{"formula": "BeMgGe2As4", "sg": "I-42m", "xc": "HSE06", "formation energy [eV/atom]": -0.3}
{"formula": "Ga3Al2N4P", "sg": "Cm", "case": "Pb substituting for Ga (next to 4 N), 1 in 9", "xc": "r2SCAN", "substitution energy [eV]": 3.5}
{"formula": "Fm-3m Cu(100) on I41/a CaWO4(001)", "xc": "r2SCAN+rVV10", "remark": "this method failed a lab check: work of separation", "work of interfacial separation [J m-2]": 0.721}
{"formula": "tetragonal CuPd2Hf", "sg": "I4/mmm, no. 139", "xc": "r2SCAN", "remark": "metallic, and in good metals electrons carry most of the heat", "electronic contribution to the thermal conductivity at 300 K (Wiedemann–Franz law) [W/(m·K)]": 70, "ratio of bulk to shear moduli (K/G)": 2.66, "vl [km s⁻¹]": 4.68, "shear sound velocity [km s⁻¹]": 2.35, "mean sound speed [km s⁻¹]": 2.63, "T_Debye [K]": 316, "κ_min [W/(m·K)]": 0.85}